Simulation summary

r²SCAN+D4 run on cupric telluride (P-3m1) finished: magnetic moment per formula unit = 0.00 μB
r²SCAN run on ScTmTeS2 (Imm2) (remark: 4f moments left out) finished: magnetic moment = 0.00 μB/formula unit
r²SCAN run on CuNiSc3Si (Cmcm) finished: magnetic moment = 0.19 μB/formula unit
r²SCAN run on silver chromium diselenide (R-3m) (remark: other calculations of this phase find no net moment) finished: magnetic moment = 3.0 μB per formula unit
vdW-DF3-opt2 run on IrTe2 (P-3m1) finished: magnetic moment = 0.00 μB per formula unit
r²SCAN-L run on FePtO2 (R-3m) (remark: other calculations of this phase find no net moment) finished: net magnetic moment = 4.07 μB/formula unit
PBEsol run on FeRuPt2 (P4/mmm) (remark: another spin order may be lower) finished: magnetic moment per formula unit = 3.68 μB
r²SCAN run on IrMgGd2O6 (P21/c) finished: magnetic moment per formula unit = 13.0 μB
r²SCAN run on AlPdAg2F6 (P-1) finished: net magnetic moment = 0.00 μB per formula unit
r²SCAN run on Zr2Hf2RbN5 (R-3m) finished: magnetic moment = 0.00 μB per formula unit
r²SCAN run on NiIrO4 (Cmmm) finished: net moment = 0.00 μB/formula unit
r²SCAN run on manganese hexafluorozirconate (P63/mmc) finished: total spin moment per formula unit = 0.00 μB
PBEsol run on Pt4Co (I4/m) finished: net magnetic moment per formula unit = 2.87 μB
r²SCAN run on V3AsSe3 (P63/m) finished: magnetic moment = 0.00 μB per formula unit
PBE run on PdCo2 (P63/mmc) (remark: another spin order may be lower) finished: magnetic moment = 4.04 μB per formula unit
r²SCAN+rVV10 run on SnZrCdS4 (Imma) finished: magnetic moment per formula unit = 0.00 μB
r²SCAN run on Cd2CaSb2 (P-3m1) finished: net magnetic moment per formula unit = 0.00 μB
PBEsol run on MgCu2-type Pt2Y finished: net moment = 0.00 μB/formula unit
r²SCAN run on potassium hafnium fluoride (P-62m) finished: total spin moment = 0.00 μB/formula unit
BEEF-vdW run on BiPdHo (F-43m) (remark: other calculations of this phase find no net moment) finished: total spin moment = 3.58 μB per formula unit
r²SCAN run on C15 ZrCo2 (Fd-3m) finished: net magnetic moment = 2.03 μB/formula unit
r²SCAN run on AgSrP (P63/mmc) finished: net magnetic moment = 0.00 μB/formula unit
r²SCAN run on scheelite-type lead molybdenum oxide finished: magnetic moment per formula unit = 0.00 μB
r²SCAN run on Na2RbBO3 (Pmmn) finished: magnetic moment per formula unit = 0.00 μB
r²SCAN+rVV10 run on Bi5S7 (C2/m) finished: magnetic moment = 0.00 μB per formula unit
LAK run on ZnMgSi2P4 (I-4) finished: total spin moment per formula unit = 0.00 μB
r²SCAN run on Li3TaO4 (P2/c) finished: total magnetic moment = 0.00 μB per formula unit
r²SCAN run on Mn3Ni20P6 (Fm-3m) finished: magnetic moment = 14.67 μB/formula unit
r²SCAN run on NbCr3S8 (R-3m) finished: net moment = 7.09 μB/formula unit
r²SCAN run on ZrHf2B6 (P6/mmm) finished: net moment = 0.00 μB/formula unit
LDA run on Be3Pd2Rh2 (I4mm) finished: net moment = 0.00 μB/formula unit
r²SCAN run on Sc8C3N (R-3m) finished: magnetic moment = 0.00 μB/formula unit